First-principles data

We ran DFT (r2SCAN) on Ni2AlO4 (space group Fd-3m) and found that its unit cell volume is 529.8 Å³ and its number of formula units Z is 8.
We ran RPBE on alpha-WCl6 (remark: it relaxed far from the starting structure) and found that its unit cell volume (hexagonal axes) is 939.8 Å³ and its number of formula units Z is 3.
We ran DFT (r2SCAN) on Ag2Al (space group No. 65) and found that its conventional cell volume is 197.4 Å³, its number of formula units Z is 4 and its volume per atom is 16.45 Å³.
When K2AgAuS2 (space group No. 12) is calculated with DFT (r2SCAN), the unit cell volume is 322.1 Å³ and the number of formula units Z is 2.
When LiVO2F2 (space group No. 14) is calculated with r²SCAN+U, the volume of the unit cell (Z = 4) is 247.2 Å³ and the volume per atom is 10.30 Å³.
When TaNbN2 (space group No. 25) is calculated with SCAN, the unit cell volume is 42.98 Å³ and the number of atoms in the cell is 4.
We ran r²SCAN+rVV10 on Cs2GeCl4 (space group No. 12) and found that its unit-cell volume (28 atoms) is 939.4 Å³.
We ran PET-MAD-S 1.6 (machine-learned potential) on GaAl3Sb4 (space group No. 25) and found that its unit cell volume (8 atoms) is 223.8 Å³ and its volume per atom is 27.97 Å³.
When Ta5Ru3 (space group Im-3m) is calculated with DFT (r2SCAN), the volume of the unit cell (Z = 2) is 258.2 Å³.
We ran r²SCAN+rVV10 on C20H16N2O (space group No. 2) and found that its conventional cell volume (78 atoms) is 713.7 Å³.
When NaCl-type GaN is calculated with DFT (PBE), the unit-cell volume (8 atoms) is 78.04 Å³.
We ran r²SCANh on Lu2Ge2O7 (space group C2/m) and found that its unit cell volume is 297.0 Å³ and its number of atoms in the cell is 22.
When C40 TaSi2 (space group P6422) is calculated with DFT (PBEsol), the cell volume V is 128.9 Å³, the number of atoms in the cell is 9 and the volume per atom is 14.32 Å³.
When Ru2CoAl3 (space group No. 123) is calculated with OFR2, the volume of the conventional unit cell (Z = 1) is 75.57 Å³ and the volume per atom is 12.60 Å³.
We ran PET-OMat-S (machine-learned potential) on Cu2MnCl4 (space group No. 82) and found that its unit cell volume is 320.5 Å³, its number of formula units Z is 2 and its volume per atom is 22.89 Å³.
We ran rev-vdW-DF2 on Nb3Au (space group No. 223) and found that its unit cell volume is 142.5 Å³ and its number of formula units Z is 2.